{"formula": "tetragonal SrYMg₂", "sg": "P4/mmm", "xc": "r2SCAN", "net magnetic moment μ [μB per atom]": 0.00}
{"formula": "GaAlP2S8", "sg": "P222", "xc": "r2SCAN and r2SCAN+rVV10", "remark": "signs depend on the cell's orientation", "ionic contribution to the Pockels coefficient r52 [pm/V]": 0.15, "ionic contribution to the Pockels coefficient r41 [pm/V]": 0.00, "ionic contribution to the Pockels coefficient r63 [pm/V]": -0.17}
{"formula": "orthorhombic AgSn₂", "sg": "Pnnm", "xc": "HSE06", "cell volume per atom [Å^3/atom]": 25.6}
{"formula": "monoclinic MgHf₃Zr₂N₆", "sg": "C2/m", "xc": "r2SCAN", "visible light transmission (VLT) through a 10 nm film [%]": 58, "hyperbolic window width [eV]": 0.00, "mean interband ε″ (800–2500 nm)": 32}
{"formula": "orthorhombic MgHg₂SSe₂", "sg": "Cmc2₁", "xc": "r2SCANh", "calculated direct band gap [eV]": 1.308}
{"formula": "hexagonal RbPtP", "sg": "P6̄m2", "xc": "r2SCAN+rVV10", "interband part of Im ε(ω) at a photon energy of 0.5 eV": 3.2, "interband part of Im ε(ω) at a photon energy of 0.75 eV": 1.4, "interband part of Im ε(ω) at a photon energy of 1 eV": 0.64, "interband part of Im ε(ω) at a photon energy of 1.25 eV": 0.42, "interband part of Im ε(ω) at a photon energy of 1.5 eV": 8.2, "interband part of Im ε(ω) at a photon energy of 2 eV": 5.7}
{"formula": "hexagonal Y₃RuIn₃Si₂", "sg": "P6̄2m", "xc": "r2SCAN", "real permittivity ε′ at 633 nm": 11, "ε″(633 nm)": 18}
{"formula": "WMo2TaO8", "sg": "P2/m", "case": "+2.25% shear strain between [100] and [001]", "xc": "HSE06", "calculated E_gap [eV]": 0.00}
{"formula": "K2CdCr2O8·2H2O", "sg": "P-1", "case": "(001) surface, ending in H over 2 O", "xc": "r2SCAN", "direction-averaged surface stress (tensile positive) [N/m]": 0.3}
{"formula": "triclinic C₁₂H₁₂AgCuN₃O₇", "sg": "P1̄", "xc": "r2SCAN+rVV10", "EFG V_zz (Ag) [×10²¹ V/m²]": -18.6, "silver electric field gradient (EFG) asymmetry parameter": 0.62, "EFG V_zz (Cu) [×10²¹ V/m²]": -11.5, "copper electric field gradient (EFG) asymmetry parameter": 0.35, "magnitude of C_Q(Cu) [MHz]": 61.3, "highest Cu NQR frequency [MHz]": 31.2}
{"formula": "tetragonal CaPdAuGa₂", "sg": "I4̄m2", "xc": "r2SCAN", "N(E_F) including spin-orbit coupling [per eV per atom]": 0.40}
{"formula": "orthorhombic Ca₂Ni₂Zn", "sg": "Immm", "xc": "r2SCAN", "shortest Ni–Zn bond length [Å]": 2.46, "shortest Ca–Ni bond length [Å]": 2.97}
{"formula": "Cs2Cu2TiSe4", "sg": "P42/mcm", "xc": "r2SCAN+rVV10", "Se 4p electron count per atom (filled states)": 4.9, "occupied Se 4p band centre relative to the VBM [eV]": -2.67}
{"formula": "Mn3Nb on amorphous HfO2", "xc": "r2SCAN", "remark": "a learned potential made the glass", "work function of the metal surface exposed by separating the interface [eV]": 3.899, "work of separation W_sep without relaxation [J m⁻²]": 3.137}
{"formula": "V3AuC", "sg": "Pm-3m", "xc": "r2SCAN + SOC", "orbital moment μ_L of V for spins parallel to the c axis [μB]": -0.010, "orbital moment μ_L of Au for spins parallel to the c axis [μB]": 0.006, "orbital magnetic moment of vanadium with spins along the a axis [μB]": -0.010, "orbital magnetic moment of gold with spins along the a axis [μB]": 0.007}
{"formula": "MgHg2Zn2Te5", "sg": "R3m", "case": "R3m order with 21% unlike pairs", "xc": "r2SCAN", "cell volume per atom [Å^3/atom]": 32.3}